DFT results

With r2SCAN, we obtain for monoclinic CaCdVO3Te [P21, monoclinic] a volume of the unit cell (Z = 2) of 286.9 Å³ and a volume per atom of 20.49 Å³. With r2SCAN, we obtain for VFeB2 [Amm2] a volume of the unit cell (8 atoms) of 68.56 Å³. With PET-OMAD-S (machine-learned potential), we obtain for monoclinic SnGe2Te3 [Cm, monoclinic] a volume of the unit cell of 333.6 Å³ and a number of formula units Z of 2. With HSEsol, we obtain for Zn2PN3 [Cmc21] a volume of the unit cell (24 atoms) of 245.8 Å³.